Calculated properties

PBE+D3(BJ) gives hexagonal lanthanum oxysulfide a hole eff. mass (directional harmonic avg.) of 1.661 m₀.